## nickel gold arsenide NiAu3As8 [R-3]
r²SCAN results
⟨V_Bader⟩(Ni): 12.2 Å^3
⟨V_Bader⟩(Au): 20.5 Å^3
⟨V_Bader⟩(As): 19.4 Å^3

## Pu2H3Se [P6_3/mmc]
HSE results
computed electronic band gap: 0.83 eV

## silver bismuth gallium sulfide Ag2BiGaS4 [Pmn2_1]
r²SCAN results
Ga–S nearest-neighbor distance: 2.25 angstrom
Ag–S nearest-neighbor distance: 2.54 angstrom
Bi–S nearest-neighbor distance: 2.60 angstrom

## Mg(IO3)2 [Pa-3]
r²SCAN results
magnetic moment: 0.00 Bohr magnetons per atom

## calcium lanthanum hafnium phosphide CaLa2HfP4 [P2/m]
r²SCAN results
elastic stiffness C11: 154 GPa
elastic stiffness C12: 42.7 GPa
elastic stiffness C13: 55.8 GPa
elastic stiffness C22: 146 GPa
elastic stiffness C23: 54.0 GPa
elastic stiffness C33: 138 GPa

## quadruple perovskite V4Cu3NaO12
r²SCAN results
perceptual lightness L*: 61
CIELAB a*: 3
yellowness (b*): 3
C*_ab: 4

## KTlI2 [R-3m], (11-20) surface, 4.9 Å film
GGA-PBEsol results
surface EA: 1.98 eV

## BAs (111)A/BeS (111)B junction, coincidence cell 2
r2SCAN+rVV10 results
interfacial separation energy per unit area: 2.70 J m⁻²
shortest interatomic distance across the interface: 1.99 angstrom
dipole at the interface: 0.77 eV